r2SCAN+rVV10 predicts that C$_{22}$H$_{16}$F$_{6}$O$_{2}$S$_{2}$ [No. 2] has a shear modulus of elasticity of 4.4 GPa, a modulus of elasticity of 11.8 GPa, a Poisson's ratio ν of 0.34, a ρ of 1.65 g/cc, a hydrostatic bulk modulus of 11.5 GPa and an elastic anisotropy (universal index) of 2.5. r2SCAN meta-GGA predicts that TiPt$_{6}$Ga [No. 123] has a shear modulus of elasticity of 90.7 GPa, a modulus of elasticity of 242 GPa, a Poisson's ratio ν of 0.34, a ρ of 17.8 g/cc, a hydrostatic bulk modulus of 246 GPa and an elastic anisotropy (universal index) of 0.17. r2SCAN meta-GGA predicts that Bi$_{12}$TiO$_{20}$ [No. 197] has a shear modulus of elasticity of 31.7 GPa, a modulus of elasticity of 81.1 GPa, a Poisson's ratio ν of 0.28, a ρ of 8.96 g/cc, a hydrostatic bulk modulus of 61.3 GPa and an elastic anisotropy (universal index) of 0.70. In the lab, it shows a density of 9074 kg/m³. r2SCAN+rVV10 gives BaSb$_{2}$P [No. 12] a shear modulus of elasticity of 19.7 GPa, a modulus of elasticity of 50.2 GPa, a Poisson's ratio ν of 0.27, a ρ of 5.35 g/cc, a hydrostatic bulk modulus of 36.6 GPa and an elastic anisotropy (universal index) of 0.87.